scheelite-type yttrium vanadate / CHGNet 0.3.0 (machine-learned potential) / volume of the unit cell (Z = 4) 294.9 Å³ / volume per atom 12.29 Å³
Mo1 Si1 in Cmcm, #63 / revTPSS / volume of the unit cell (8 atoms) 111.5 Å³ / volume per atom 13.93 Å³
zinc-blende SiGe / r²SCAN / volume of the unit cell 170.4 Å³ / number of formula units Z 4
La3 Si2 in P4/mbm, #127 / revPBE / volume of the unit cell (Z = 2) 285.1 Å³
Ge3 Pd4 Si1 in Pmm2, #25 / SevenNet-l3i5 (machine-learned potential) / volume of the unit cell 165.8 Å³ / number of formula units Z 1
In4 La2 Pt3 in Pnma, #62 / r²SCAN / volume of the unit cell (Z = 4) 826.9 Å³
Al1 B2 O6 Y1 in C2/c, #15 / r²SCAN / volume of the unit cell 344.8 Å³ / number of atoms in the cell 40
Mo1 Ni1 Ru1 W1 in Pmm2, #25 / AM05 / volume of the unit cell (Z = 1) 54.73 Å³ / volume per atom 13.68 Å³
Ti4P7 in Pm / r²SCAN / volume of the unit cell (11 atoms) 165.2 Å³
In1 Li1 Mg2 Se4 in Ama2, #40 / r²SCAN / volume of the unit cell (Z = 4) 838.0 Å³ / volume per atom 26.19 Å³
HfVN2 in Pmmn / MACE-MPA-0 (machine-learned potential) / volume of the unit cell 82.00 Å³ / number of formula units Z 2
pyrophyllite dehydroxylate (Al2Si4O11) / r²SCAN+rVV10 / volume of the unit cell (Z = 1) 216.9 Å³
Bi2 Pb4 S5 Te2 in R-3m, #166 / r²SCAN+rVV10 / volume of the unit cell (hexagonal axes, Z = 3) 1111 Å³
Au2 Cr1 Fe1 Pd8 in Fmmm, #69 / r²SCAN (remark: not the ground state) / volume of the unit cell (Z = 4) 727.3 Å³
Al2 Ir2 Mg1 Ni1 Ti2 in P-4m2, #115 / r²SCAN / volume of the unit cell 114.4 Å³ / number of formula units Z 1
Sc3BSe6 in Cmc21 / r²SCAN / volume of the unit cell (40 atoms) 866.8 Å³
Al1 As2 In2 Sb1 in I-4m2, #119 / PET-OMat-S (machine-learned potential) / volume of the unit cell (12 atoms) 354.0 Å³
Ge1 Sn4 Te5 in R-3m, #166 / MACE-MPA-0 (machine-learned potential) / volume of the unit cell (hexagonal axes) 945.3 Å³ / number of formula units Z 3 / volume per atom 31.51 Å³
Sr3VO4 in P2/c / GGA-PBEsol / volume of the unit cell (16 atoms) 232.3 Å³ / volume per atom 14.52 Å³
Mo4 Pt1 Rh3 in Cmm2, #35 / r²SCAN / volume of the unit cell 234.1 Å³ / number of formula units Z 2 / volume per atom 14.63 Å³
As1 C1 Mg1 Sc2 in P4/mmm, #123 / GGA-PBEsol / volume of the unit cell (Z = 1) 82.52 Å³ / volume per atom 16.50 Å³
In2 Ni3 Pt1 Zr2 in P-4m2, #115 / HSE06 / volume of the unit cell 128.8 Å³ / number of formula units Z 1 / volume per atom 16.10 Å³
hexagonal dicobalt germanide / MACE-MPA-0 (machine-learned potential) / volume of the unit cell (Z = 2) 69.97 Å³
Ge2 Ta1 Ti1 V2 in P4mm, #99 / LAK / volume of the unit cell (Z = 1) 93.53 Å³ / volume per atom 15.59 Å³
Hf2N2Te in P42/mmc / r²SCAN / volume of the unit cell 383.0 Å³ / number of atoms in the cell 20
Nb5 Sn1 in Cmmm, #65 / GGA-PBEsol / volume of the unit cell 216.3 Å³ / number of formula units Z 2
ferroelectric LN in R3c, #161 / GGA-PBEsol / volume of the unit cell (hexagonal axes, 30 atoms) 315.2 Å³
Mo1 O8 Ti1 V2 in Cmm2, #35 / PET-OMat-S (machine-learned potential) / volume of the unit cell (24 atoms) 261.5 Å³
Ca2 Ge3 La3 in P6_3/mcm, #193 / r²SCAN+rVV10 / volume of the unit cell 463.5 Å³ / number of formula units Z 2
LN-type zinc metatitanate / GGA-PBEsol / volume of the unit cell (hexagonal axes) 306.7 Å³ / number of atoms in the cell 30
wurtzite indium(III) nitride in P6_3mc, #186 / r²SCAN / volume of the unit cell (4 atoms) 62.36 Å³ / volume per atom 15.59 Å³
L12 NbRu3 / GGA-PBE / volume of the unit cell 58.91 Å³ / number of formula units Z 1 / volume per atom 14.73 Å³